With DD-r²SCANH, we obtain for InAlGa2P3As (No. 6) a calculated band gap of 2.08 eV.
With r2SCAN meta-GGA, we obtain for the Ba-Sr-Ga compound BaSr3Ga2 (No. 26) an electrons per atom (filled shells, Ba 5p) of 6.0, a band centre from the Fermi level (filled shells, Ba 5p) of -14.17 eV, an electrons per atom (filled shells, Ga 4s) of 1.7, a band centre from the Fermi level (filled shells, Ga 4s) of -5.49 eV, an electrons per atom (filled shells, Ga 4p) of 3.3 and a band centre from the Fermi level (filled shells, Ga 4p) of -0.81 eV.
With r2SCAN meta-GGA, we obtain for Na(C2H5O2N)(NO3) (glycine sodium nitrate) (No. 9) a shear modulus of 8.4 GPa, a Young's modulus of 22.4 GPa, a Poisson ratio of 0.34, a density of 1.80 g/cm³, a hydrostatic bulk modulus of 22.1 GPa and a universal anisotropy index of 1.1.
Calculations on BaMgSe2 (Pnma) with r²SCAN+rVV10 yield a field gradient Vzz (Ba) of 4.44 ×10²¹ V/m², a field gradient's asymmetry (Ba) of 0.65, a quadrupole coupling size (Ba) of 25.3 MHz, a highest NQR line (Ba) of 13.5 MHz, a field gradient Vzz (Mg) of 0.90 ×10²¹ V/m² and a field gradient's asymmetry (Mg) of 0.73.